Calculated properties

GGA-PBEsol run on KScSSe in P3m1 finished: lowest q = 0 optical phonon frequency ν_opt (minus sign if imaginary) = 82.14 cm⁻¹
MACE-MPA-0 (machine-learned potential) run on tetragonal WTaNbRu3 in P4mm finished: lowest q = 0 optical phonon frequency ν_opt (minus sign if imaginary) = 50.95 cm⁻¹
r2SCAN meta-GGA run on monoclinic Cs2Li2SnO4 in C2/m finished: lowest q = 0 optical phonon frequency ν_opt (minus sign if imaginary) = 54.62 cm⁻¹, mean high-frequency relative permittivity = 3.739, mean long-wavelength refractive index = 1.934
PET-OMat-S+D3(BJ) (machine-learned potential) run on 3R-tungsten disulphide in R3m, +1.2% [11-20]/[1-100] shear strain finished: lowest q = 0 optical phonon frequency ν_opt (minus sign if imaginary) = 292.0 cm⁻¹
DFT-LDA run on rhombohedral AgBr3 in R-3m (remark: doubtful: it relaxed to a cell whose proportions differ from the given one's by over 8%) finished: lowest q = 0 optical phonon frequency ν_opt (minus sign if imaginary) = 55.83 cm⁻¹
GGA-PBEsol run on rhombohedral Y2SeH4 in R-3m, keeping the Y2SH4 lattice finished: lowest q = 0 optical phonon frequency ν_opt (minus sign if imaginary) = 123.9 cm⁻¹
r2SCAN meta-GGA run on orthorhombic NbAsS in Immm, keeping the NbPS lattice finished: lowest q = 0 optical phonon frequency ν_opt (minus sign if imaginary) = 99.59 cm⁻¹
r2SCAN meta-GGA run on orthorhombic HgSiSe in Pmn21 finished: lowest q = 0 optical phonon frequency ν_opt (minus sign if imaginary) = 21.51 cm⁻¹
HSE06 hybrid DFT run on orthorhombic Pd4Ga in Cmmm finished: lowest q = 0 optical phonon frequency ν_opt (minus sign if imaginary) = 102.1 cm⁻¹
GGA-PBEsol run on tetragonal WIr5Al4 in P4/mmm finished: lowest q = 0 optical phonon frequency ν_opt (minus sign if imaginary) = 60.63 cm⁻¹
HSE06 hybrid DFT run on monoclinic gadolinium pyrosilicate in C2/m, (100)-plane biaxial strain: +1.5% finished: lowest q = 0 optical phonon frequency ν_opt (minus sign if imaginary) = 80.06 cm⁻¹
EAM (force field) run on orthorhombic TaNi5 in Cmmm, (001)-plane biaxial strain: -0.75% finished: lowest q = 0 optical phonon frequency ν_opt (minus sign if imaginary) = 143.1 cm⁻¹
HISS run on trigonal BaIrRhO6 in P312 finished: lowest q = 0 optical phonon frequency ν_opt (minus sign if imaginary) = 84.56 cm⁻¹
PET-OMat-S (machine-learned potential) run on rhombohedral B2NSb in R3m finished: lowest q = 0 optical phonon frequency ν_opt (minus sign if imaginary) = -185.5 cm⁻¹
HSE06 hybrid DFT run on tetragonal MgAg2SiTe4 in I-4 finished: lowest q = 0 optical phonon frequency ν_opt (minus sign if imaginary) = 29.16 cm⁻¹
r2SCAN meta-GGA run on orthorhombic Pb3MgSeTe3 in Amm2 finished: lowest q = 0 optical phonon frequency ν_opt (minus sign if imaginary) = 27.92 cm⁻¹
rVV10 run on rhombohedral graphite (carbon) in R-3m, uniaxial strain ε = +1% along [11-20] finished: lowest q = 0 optical phonon frequency ν_opt (minus sign if imaginary) = 860.2 cm⁻¹
r2SCAN meta-GGA run on Rb2KTlCl4 in P2/m finished: lowest q = 0 optical phonon frequency ν_opt (minus sign if imaginary) = 35.74 cm⁻¹, mean high-frequency relative permittivity = 2.602, mean long-wavelength refractive index = 1.613
PET-OMat-S (machine-learned potential) run on tetragonal TiCo4Cu3 in I4/mmm finished: lowest q = 0 optical phonon frequency ν_opt (minus sign if imaginary) = 138.3 cm⁻¹
PET-OMat-S+D3(BJ) (machine-learned potential) run on RbLiSnCl6 in P312 finished: lowest q = 0 optical phonon frequency ν_opt (minus sign if imaginary) = 47.79 cm⁻¹
GGA-PBEsol run on orthorhombic Sc2In3AlN6 in Cmmm finished: lowest q = 0 optical phonon frequency ν_opt (minus sign if imaginary) = -176.7 cm⁻¹
PET-MAD-S 1.6 (machine-learned potential) run on PbSe2 in I4/mcm, -0.75% biaxial strain in the (001) plane finished: lowest q = 0 optical phonon frequency ν_opt (minus sign if imaginary) = -26.52 cm⁻¹
r2SCAN meta-GGA run on rhombohedral In6WO12 in R-3, uniaxial strain ε = -2.4% along [0001] finished: lowest q = 0 optical phonon frequency ν_opt (minus sign if imaginary) = 90.65 cm⁻¹, mean high-frequency relative permittivity = 4.802, mean long-wavelength refractive index = 2.191, birefringence Δn (ne − no) = -0.067
DFT-LDA run on rhombohedral ordered Cd0.5Zn0.5Se0.5Te0.5 in R3m finished: lowest q = 0 optical phonon frequency ν_opt (minus sign if imaginary) = 32.86 cm⁻¹
PET-MAD-S 1.6 (machine-learned potential) run on CaLa2SnN in P4/mmm finished: lowest q = 0 optical phonon frequency ν_opt (minus sign if imaginary) = 77.50 cm⁻¹
r2SCAN meta-GGA run on monoclinic ordered In0.25Al0.75P0.75As0.25 in Pm finished: lowest q = 0 optical phonon frequency ν_opt (minus sign if imaginary) = 66.32 cm⁻¹
HSE06 hybrid DFT run on trigonal ordered Sn0.125Si0.375Ge0.5 in P3m1, pressure: 0.5 GPa finished: lowest q = 0 optical phonon frequency ν_opt (minus sign if imaginary) = 49.19 cm⁻¹
GGA-PBEsol run on orthorhombic Y2AlN3 in Immm, +2.4% biaxial strain in (010), no Poisson relaxation finished: lowest q = 0 optical phonon frequency ν_opt (minus sign if imaginary) = -273.3 cm⁻¹
PET-OMat-S (machine-learned potential) run on gallium antimonide, (001)-plane biaxial strain: -2% finished: lowest q = 0 optical phonon frequency ν_opt (minus sign if imaginary) = 216.8 cm⁻¹, directionally averaged lattice thermal conductivity κL at room temperature = 24.06 W/m·K, phonon thermal conductivity κph in the plane normal to c at room temperature = 23.76 W/m·K, c-axis lattice thermal conductivity at room temperature = 24.66 W/m·K, isotopically pure lattice thermal conductivity κ_pure at room temperature, averaged over x, y and z = 24.68 W/m·K [measured: unstrained GaSb (cubic, F-43m): thermal conductivity 0.35 W/(cm K), or 35 W/(m K) (298 K); unstrained GaSb (zincblende, F-43m): thermal conductivity 0.33 W/(cm K), or 33 W/(m K), thermal conductivity 33 W/(m K) (298 K)]
GGA-PBEsol run on cubic Mg3SnO in Pm-3m finished: lowest q = 0 optical phonon frequency ν_opt (minus sign if imaginary) = 157.2 cm⁻¹
GGA-PBEsol run on IrPt2Pd in P4/mmm, on the lattice of CoPt2Pd finished: lowest q = 0 optical phonon frequency ν_opt (minus sign if imaginary) = 99.76 cm⁻¹
SevenNet-0 (machine-learned potential) run on TbPd4Au in F-43m finished: lowest q = 0 optical phonon frequency ν_opt (minus sign if imaginary) = -31.97 cm⁻¹